First-principles data

Compound & Symmetry & Functional & Result \\
\hline
Mg2Au8Al & Immm, no. 71 & DFT (r2SCAN) & unscreened Drude plasma energy 6.45 eV; minimum unscreened plasma energy over polarizations 5.61 eV; plasmonic quality factor −ε1/ε2 at 633 nm 1.1; solar absorptance αs (opaque) 24 %; visible transmittance T_vis at a film thickness of 10 nm 28 %; hyperbolic spectral bandwidth Δ(ħω) 0.00 eV \\
Y4Ni3Ga16 & P4/mmm, no. 123 & DFT (r2SCAN) & unscreened Drude plasma energy 3.62 eV; minimum unscreened plasma energy over polarizations 2.32 eV; lowest-energy plasmon 14.65 eV; solar absorptance αs (opaque) 36 %; visible transmittance T_vis at a film thickness of 10 nm 13 %; hyperbolic spectral bandwidth Δ(ħω) 0.00 eV \\
CaIrGaSn & Cmc21, no. 36 & DFT (r2SCAN) & unscreened Drude plasma energy 4.49 eV; minimum unscreened plasma energy over polarizations 3.32 eV; lowest-energy plasmon 14.21 eV; plasmonic quality factor −ε1/ε2 at 633 nm 0.22; solar absorptance αs (opaque) 44 %; visible transmittance T_vis at a film thickness of 10 nm 36 % \\
Ca2Zn3Ga4Al & P-4m2, no. 115 & DFT (r2SCAN) & unscreened Drude plasma energy 5.43 eV; minimum unscreened plasma energy over polarizations 3.52 eV; lowest-energy plasmon 13.18 eV; solar absorptance αs (opaque) 41 %; visible transmittance T_vis at a film thickness of 10 nm 19 %; hyperbolic spectral bandwidth Δ(ħω) 0.00 eV \\
ordered Ni3Ge0.5Si0.5 & P4/mmm, no. 123 & DFT (r2SCAN) & unscreened Drude plasma energy 1.96 eV; lowest-energy plasmon 19.38 eV; plasmonic quality factor −ε1/ε2 at 633 nm 0.48; solar absorptance αs (opaque) 33 %; visible transmittance T_vis at a film thickness of 10 nm 18 %; hyperbolic spectral bandwidth Δ(ħω) 0.00 eV \\
Sc5TaRu6 & Cmmm, no. 65 & DFT (r2SCAN) & unscreened Drude plasma energy 6.28 eV; minimum unscreened plasma energy over polarizations 6.21 eV; lowest-energy plasmon 11.41 eV; solar absorptance αs (opaque) 44 %; visible transmittance T_vis at a film thickness of 10 nm 25 %; hyperbolic spectral bandwidth Δ(ħω) 0.00 eV \\
Sc2Mg6Zr & P6/mmm, no. 191 & DFT (r2SCAN) & unscreened Drude plasma energy 4.19 eV; minimum unscreened plasma energy over polarizations 3.41 eV; lowest-energy plasmon 3.20 eV; width of the transparency window above the plasmon 0.00 eV; plasmonic quality factor −ε1/ε2 at 633 nm 0.67; solar absorptance αs (opaque) 35 % \\
Y3Ir7Ga2 & R-3m & DFT (r2SCAN) & unscreened Drude plasma energy 2.10 eV; minimum unscreened plasma energy over polarizations 2.03 eV; lowest-energy plasmon 13.75 eV; plasmonic quality factor −ε1/ε2 at 633 nm 0.29; solar absorptance αs (opaque) 37 %; visible transmittance T_vis at a film thickness of 10 nm 17 % \\
ScMg2Pt & F-43m, no. 216 & DFT (r2SCAN) & unscreened Drude plasma energy 4.22 eV; lowest-energy plasmon 12.98 eV; solar absorptance αs (opaque) 47 %; visible transmittance T_vis at a film thickness of 10 nm 32 %; average interband contribution to Im(ε) in the 800–2500 nm range 20 \\
Cu2Ag7 & I4/mmm, no. 139 & DFT (r2SCAN) & unscreened Drude plasma energy 8.75 eV; minimum unscreened plasma energy over polarizations 8.43 eV; plasmonic quality factor −ε1/ε2 at 633 nm 9.8; solar absorptance αs (opaque) 12 %; visible transmittance T_vis at a film thickness of 10 nm 58 %; hyperbolic spectral bandwidth Δ(ħω) 0.00 eV \\
Mg3Al2 & Cmmm, no. 65 & DFT (r2SCAN) & unscreened Drude plasma energy 8.67 eV; minimum unscreened plasma energy over polarizations 8.41 eV; lowest-energy plasmon 12.76 eV; plasmonic quality factor −ε1/ε2 at 633 nm 2.0; solar absorptance αs (opaque) 12 %; visible transmittance T_vis at a film thickness of 10 nm 17 % \\
ordered YSe0.75S0.25 & Pm-3m, no. 221 & DFT (r2SCAN) & unscreened Drude plasma energy 6.39 eV; lowest-energy plasmon 2.86 eV; width of the transparency window above the plasmon 0.00 eV; plasmonic quality factor −ε1/ε2 at 633 nm 3.2; solar absorptance αs (opaque) 26 %; visible transmittance T_vis at a film thickness of 10 nm 79 % \\
CsCl-type cerium monotelluride & - & r²SCAN+rVV10 & unscreened Drude plasma energy 2.55 eV; lowest-energy plasmon 14.81 eV; solar absorptance αs (opaque) 65 %; visible transmittance T_vis at a film thickness of 10 nm 55 %; average interband contribution to Im(ε) in the 800–2500 nm range 14 \\
ZrW5Mo6 & Immm, no. 71 & DFT (r2SCAN) & unscreened Drude plasma energy 6.14 eV; minimum unscreened plasma energy over polarizations 5.84 eV; lowest-energy plasmon 15.25 eV; plasmonic quality factor −ε1/ε2 at 633 nm 0.08; solar absorptance αs (opaque) 35 %; visible transmittance T_vis at a film thickness of 10 nm 18 % \\
MgTi4Ir5 & P4/mmm, no. 123 & DFT (r2SCAN) & unscreened Drude plasma energy 3.93 eV; minimum unscreened plasma energy over polarizations 3.48 eV; lowest-energy plasmon 13.94 eV; solar absorptance αs (opaque) 42 %; visible transmittance T_vis at a film thickness of 10 nm 16 %; hyperbolic spectral bandwidth Δ(ħω) 0.00 eV \\
YIrO5 & C2/c, no. 15 & DFT (r2SCAN) & unscreened Drude plasma energy 1.38 eV; minimum unscreened plasma energy over polarizations 1.14 eV; lowest-energy plasmon 8.75 eV; solar absorptance αs (opaque) 70 %; visible transmittance T_vis at a film thickness of 10 nm 44 %; hyperbolic spectral bandwidth Δ(ħω) 0.58 eV \\
EuAuGe & Imm2, no. 44 & DFT (r2SCAN) & unscreened Drude plasma energy 2.66 eV; minimum unscreened plasma energy over polarizations 2.46 eV; lowest-energy plasmon 13.27 eV; solar absorptance αs (opaque) 51 %; visible transmittance T_vis at a film thickness of 10 nm 24 %; hyperbolic spectral bandwidth Δ(ħω) 0.00 eV \\
Zr2Pd9In & I4mm, no. 107 & DFT (r2SCAN) & unscreened Drude plasma energy 3.09 eV; minimum unscreened plasma energy over polarizations 2.81 eV; solar absorptance αs (opaque) 43 %; visible transmittance T_vis at a film thickness of 10 nm 12 %; hyperbolic spectral bandwidth Δ(ħω) 0.00 eV; average interband contribution to Im(ε) in the 800–2500 nm range 28 \\
Zr5In4Al & P4/mmm & DFT (r2SCAN) & unscreened Drude plasma energy 4.48 eV; minimum unscreened plasma energy over polarizations 2.51 eV; lowest-energy plasmon 14.54 eV; solar absorptance αs (opaque) 47 %; visible transmittance T_vis at a film thickness of 10 nm 29 %; hyperbolic spectral bandwidth Δ(ħω) 0.00 eV \\
CaPtN & P42/mmc, no. 131 & DFT (r2SCAN) & unscreened Drude plasma energy 4.96 eV; minimum unscreened plasma energy over polarizations 0.95 eV; lowest-energy plasmon 12.77 eV; plasmonic quality factor −ε1/ε2 at 633 nm 0.10; solar absorptance αs (opaque) 46 % \\
La2Ir5AlB2 & P4/mbm, no. 127 & DFT (r2SCAN) & unscreened Drude plasma energy 3.43 eV; minimum unscreened plasma energy over polarizations 3.11 eV; lowest-energy plasmon 13.90 eV; solar absorptance αs (opaque) 49 %; visible transmittance T_vis at a film thickness of 10 nm 26 %; hyperbolic spectral bandwidth Δ(ħω) 0.00 eV \\
LaNiAg & Cmcm, no. 63 & DFT (r2SCAN) & unscreened Drude plasma energy 3.86 eV; minimum unscreened plasma energy over polarizations 3.39 eV; lowest-energy plasmon 10.52 eV; plasmonic quality factor −ε1/ε2 at 633 nm 0.09; solar absorptance αs (opaque) 43 %; visible transmittance T_vis at a film thickness of 10 nm 26 % \\
Sc4BS3 & Cmmm, no. 65 & DFT (r2SCAN) & unscreened Drude plasma energy 3.71 eV; minimum unscreened plasma energy over polarizations 3.57 eV; lowest-energy plasmon 18.92 eV; solar absorptance αs (opaque) 60 %; visible transmittance T_vis at a film thickness of 10 nm 48 %; hyperbolic spectral bandwidth Δ(ħω) 0.00 eV \\
YRhBi & F-43m, no. 216 & DFT (r2SCAN) & unscreened Drude plasma energy 4.18 eV; lowest-energy plasmon 1.27 eV; width of the transparency window above the plasmon 0.00 eV; solar absorptance αs (opaque) 57 %; visible transmittance T_vis at a film thickness of 10 nm 41 %; average interband contribution to Im(ε) in the 800–2500 nm range 5.3 \\